Simulation summary

When As4Te3 (space group R-3m) is calculated with r2SCAN+rVV10, the hull distance is 51 meV/atom, the E$_{coh}$ is 2.78 eV/atom, the D(E$_{F}$) is 0.05 per eV per atom, the unrenormalised electronic heat capacity coefficient is 0.84 mJ/(mol K²), the crystal density is 6.30 g/cm³ and the formation enthalpy with spin-orbit coupling is 0.048 eV/atom.
When SrGaAlSe4 (space group P4/nbm) is calculated with r2SCAN+rVV10, the C$_{v}$(50 K) is 61.6 J/(mol K), the C$_{v}$(100 K) is 113.4 J/(mol K), the C$_{v}$(200 K) is 151.2 J/(mol K), the C$_{v}$(298 K) is 163.1 J/(mol K), the C$_{v}$(600 K) is 171.5 J/(mol K) and the C$_{v}$(1000 K) is 173.6 J/(mol K).
When tetragonal ordered Hf$_{1.5}$Zr$_{0.5}$Zn (space group P4/mmm) is calculated with DFT (r2SCAN), the hull distance is 59 meV/atom, the E$_{coh}$ is 4.77 eV/atom, the D(E$_{F}$) is 0.65 per eV per atom, the unrenormalised electronic heat capacity coefficient is 4.62 mJ/(mol K²), the crystal density is 10.75 g/cm³ and the formation enthalpy with spin-orbit coupling is -0.151 eV/atom.
We ran DFT (r2SCAN) on monoclinic Cu$_{6}$Au$_{3}$Ge (space group P2$_{1}$/m) and found that its hull distance is 43 meV/atom, its E$_{coh}$ is 3.75 eV/atom, its D(E$_{F}$) is 0.28 per eV per atom, its unrenormalised electronic heat capacity coefficient is 6.7 mJ/(mol K²), its crystal density is 12.57 g/cm³ and its formation enthalpy with spin-orbit coupling is -0.007 eV/atom.
When cubic Ba$_{2}$MnReO$_{6}$ (space group Fm$\bar{3}$m) is calculated with DFT (r2SCAN), the hull distance is 0.0 meV/atom, the E$_{coh}$ is 5.70 eV/atom, the D(E$_{F}$) is 0.31 per eV per atom, the unrenormalised electronic heat capacity coefficient is 7.2 mJ/(mol K²), the crystal density is 7.47 g/cm³ and the formation enthalpy with spin-orbit coupling is -2.504 eV/atom.
When pure Au$_{4}$Al is calculated with DFT (r2SCAN), the relative formation volume ΔV$_{f}$/V$_{elements}$ is -1.32 %, the heat of formation is -102.45 kJ/mol and the formation energy relative to competing phases is -6.25 kJ/mol.
We ran r2SCAN+rVV10 on monoclinic CrTe$_{2}$ (space group C2/m) and found that its hull distance is 21 meV/atom, its E$_{coh}$ is 3.28 eV/atom, its D(E$_{F}$) is 0.27 per eV per atom, its unrenormalised electronic heat capacity coefficient is 1.89 mJ/(mol K²), its crystal density is 6.58 g/cm³ and its formation enthalpy with spin-orbit coupling is -0.358 eV/atom.
When tetragonal MnAu$_{6}$Ge (space group I4/mmm) is calculated with DFT (r2SCAN), the hull distance is 87 meV/atom, the E$_{coh}$ is 3.49 eV/atom, the D(E$_{F}$) is 0.30 per eV per atom, the unrenormalised electronic heat capacity coefficient is 5.60 mJ/(mol K²), the crystal density is 15.51 g/cm³ and the formation enthalpy with spin-orbit coupling is -0.038 eV/atom.
When the (10-10) surface of CoAg2Cu3 (space group P-3m1) (4.6 Å film) is calculated with PBEsol+DMFT, the electronic heat capacity coefficient is 49.356 mJ/(mol K²).
We ran DFT (r2SCAN) on orthorhombic RuPt$_{2}$ (space group Cmcm) and found that its hull distance is 43 meV/atom, its E$_{coh}$ is 5.87 eV/atom, its D(E$_{F}$) is 1.14 per eV per atom, its unrenormalised electronic heat capacity coefficient is 8.07 mJ/(mol K²), its crystal density is 18.45 g/cm³ and its formation enthalpy with spin-orbit coupling is 0.018 eV/atom.
When Pd7SbP2 (space group I4/mmm) is calculated with DFT (r2SCAN), the hull distance is 20 meV/atom, the E$_{coh}$ is 4.28 eV/atom, the D(E$_{F}$) is 0.48 per eV per atom, the unrenormalised electronic heat capacity coefficient is 11.3 mJ/(mol K²), the crystal density is 9.85 g/cm³ and the formation enthalpy with spin-orbit coupling is -0.468 eV/atom.
When hexagonal BaNiGa (space group P$\bar{6}$m2) is calculated with PBEsol+DMFT, the electronic heat capacity coefficient is 8.979 mJ/(mol K²).
We ran PBEsol+DMFT on orthorhombic V$_{2}$MoSi (space group Ama2) and found that its electronic heat capacity coefficient is 6.356 mJ/(mol K²).
When La2Cu(SeO3)4 (space group P21/c) is calculated with DFT (r2SCAN), the vib. entropy (50 K) is 51 J/(mol K), the vib. entropy (100 K) is 146 J/(mol K), the vib. entropy (200 K) is 315 J/(mol K), the vib. entropy (298 K) is 448 J/(mol K), the vib. entropy (600 K) is 732 J/(mol K) and the vib. entropy (1000 K) is 961 J/(mol K).
When tetragonal Y$_{2}$Zr$_{3}$W$_{3}$N$_{12}$ (space group I4$_{1}$/acd) is calculated with a learned potential, quasi-harmonic to first order, at constant pressure, without any electrons' part, on a structure that the potential relaxed and DFT didn't, the heat capacity at constant pressure at 300 K by a learned potential is 370 J/(mol K).
When triclinic CaSc$_{2}$MoO$_{6}$ (space group P1) is calculated with r2SCAN+U, the vib. entropy (50 K) is 6 J/(mol K), the vib. entropy (100 K) is 33 J/(mol K), the vib. entropy (200 K) is 108 J/(mol K), the vib. entropy (298 K) is 177 J/(mol K), the vib. entropy (600 K) is 328 J/(mol K) and the vib. entropy (1000 K) is 450 J/(mol K).
We ran DFT (r2SCAN) on tetragonal Sr$_{2}$AuSn (space group P4/mmm) and found that its hull distance is 85 meV/atom, its E$_{coh}$ is 3.29 eV/atom, its D(E$_{F}$) is 0.46 per eV per atom, its unrenormalised electronic heat capacity coefficient is 4.28 mJ/(mol K²), its crystal density is 6.66 g/cm³ and its formation enthalpy with spin-orbit coupling is -0.712 eV/atom.
When Ti2Pd2Pt (space group Cmcm) is calculated with DFT (r2SCAN), the hull distance is 2 meV/atom, the E$_{coh}$ is 5.44 eV/atom, the D(E$_{F}$) is 0.60 per eV per atom, the unrenormalised electronic heat capacity coefficient is 7.05 mJ/(mol K²), the crystal density is 10.89 g/cm³ and the formation enthalpy with spin-orbit coupling is -0.787 eV/atom.
When monoclinic Ni$_{7}$Pt$_{5}$ (space group P2) is calculated with DFT (r2SCAN), the hull distance is 23 meV/atom, the E$_{coh}$ is 5.18 eV/atom, the D(E$_{F}$) is 0.78 per eV per atom, the unrenormalised electronic heat capacity coefficient is 22.2 mJ/(mol K²), the crystal density is 14.91 g/cm³ and the formation enthalpy with spin-orbit coupling is -0.089 eV/atom.
When amorphous Hf59La22Ti19 oxide is calculated with r2SCAN+rVV10 (remark: a learned potential made the glass), the vibrational entropy at 300 K is 2.51 k_B per atom and the ZPVE is 65.7 meV/atom.
When monoclinic NiZr$_{2}$Se$_{4}$ (space group Cm) is calculated with DFT (r2SCAN), the hull distance is 27 meV/atom, the E$_{coh}$ is 5.06 eV/atom, the D(E$_{F}$) is 0.04 per eV per atom, the unrenormalised electronic heat capacity coefficient is 0.56 mJ/(mol K²) and the crystal density is 6.02 g/cm³.
We ran DFT (r2SCAN) on orthorhombic ScPtZn (space group Cmcm) and found that its vib. entropy (50 K) is 12.3 J/(mol K), its vib. entropy (100 K) is 39.0 J/(mol K), its vib. entropy (200 K) is 80.7 J/(mol K), its vib. entropy (298 K) is 108.3 J/(mol K), its vib. entropy (600 K) is 159.3 J/(mol K) and its vib. entropy (1000 K) is 197.4 J/(mol K).
When tetragonal SrNiSiN (space group P4/nmm) (in the SrNiGeN lattice) is calculated with PBEsol+DMFT, the electronic heat capacity coefficient is 3.548 mJ/(mol K²).
We ran DFT (r2SCAN) on tetragonal PdAl$_{2}$ (space group I4/mmm) and found that its hull distance is 83 meV/atom, its E$_{coh}$ is 4.35 eV/atom, its D(E$_{F}$) is 0.21 per eV per atom, its unrenormalised electronic heat capacity coefficient is 1.47 mJ/(mol K²) and its crystal density is 5.95 g/cm³.